DFT results

TaF5 (Pnma)
functional: r²SCAN+SOC
magnitude of the valence-band spin splitting: 0.00 meV
valence-band spin-splitting coefficient α: 0.00 eV Å
CB spin splitting: 0.00 meV
k-linear conduction-band spin-splitting coefficient: 0.00 eV Å

K3CuS2 (R-3c)
functional: r²SCAN+SOC
magnitude of the valence-band spin splitting: 0.00 meV
valence-band spin-splitting coefficient α: 0.00 eV Å
CB spin splitting: 0.00 meV
k-linear conduction-band spin-splitting coefficient: 0.00 eV Å